Computed values

- Al1 Au1 Sr1 (Pnma): r2SCAN+rVV10 (remark: doubtful: it includes the strain energy of another functional's geometry) E_form -0.65 eV per atom